Calculations on AuBi₂Pu (space group P4/nmm, no. 129) with r2SCAN+rVV10 yield a colour CIELAB (L*) of 81, a colour CIELAB (a*) of -1, a colour CIELAB (b*) of 1 and a colour CIELAB (C*) of 1. Calculations on HfPd₂Sb (space group P6₃/mmc, no. 194) with r2SCAN yield a colour CIELAB (L*) of 74, a colour CIELAB (a*) of -1, a colour CIELAB (b*) of 5 and a colour CIELAB (C*) of 5.